Q: What does HSE06@PBE give for NaCl-type caesium fluoride?
A: The computed band-gap energy is 7.53 eV.
Experimentally, CsF (Fm-3m) has a band gap of 10.0 eV.

Task: estimate the HSE06 result for tetragonal platinous sulfide ([001] axis strained uniaxially by -2.25%).
Answer: computed band-gap energy 1.79 eV
In experiments on unstrained PtS (tetragonal, B17, P42/mmc), the optical gap is 0.8 eV (polycrystal).

Task: estimate the r2SCAN result for F4LiMn (space group P2_1/c, #14).
Answer: computed band-gap energy 1.90 eV

Task: estimate the HSE06 result for PbPtF4 (space group I4/mcm).
Answer: computed band-gap energy 3.58 eV

Task: estimate the an optimally tuned hybrid with spin-orbit coupling result for layered trirutile LiMoNbO6.
Answer: computed band-gap energy 3.71 eV

Task: estimate the PBE result for B2 GaRu (space group Pm-3m, #221).
Answer: computed band-gap energy 0.00 eV

Q: What does HSE06 give for BiF6OTa (space group P2_1/m, #11)?
A: The computed band-gap energy is 5.97 eV.

Q: What does PBE give for YPdTlO4 (space group I4mm)?
A: The computed band-gap energy is 0.00 eV.

Q: What does HSE06 give for HgNa2S2 (space group P2_1/c, #14)?
A: The computed band-gap energy is 3.07 eV.

Task: estimate the SCAN result for CHf2N3Zr2 (space group Cm, #8) ((4,4) superlattice).
Answer: computed band-gap energy 0.00 eV

Task: estimate the HSE06 result for ThSeS (space group P21/m).
Answer: computed band-gap energy 3.40 eV

Q: What does HSE06@PBE give for B2PSb (space group R3m, #160) (under biaxial strain of +2% in the (0001) plane)?
A: The computed band-gap energy is 1.09 eV.

Q: What does HSE06 give for nitronium nitrate (N2O5) (space group P63/mmc)?
A: The computed band-gap energy is 3.17 eV.

Q: What does r2SCAN+rVV10 give for NaTe3 (space group Cmcm)?
A: The computed band-gap energy is 0.00 eV.

Q: What does LDA give for AlB2N2P (space group I-4m2, #119) ([100] axis strained uniaxially by -2.4%)?
A: The computed band-gap energy is 0.60 eV.

Task: estimate the r2SCAN+rVV10 result for cubic RbGeBr3 (space group Pm-3m).
Answer: computed band-gap energy 0.44 eV
Measurements on RbGeBr3 (perovskite) find a band gap of 2.74 eV.